Computed values

We ran HISS on NbRuMo4 (P3m1) and found that its theoretical band gap is 0.0 eV.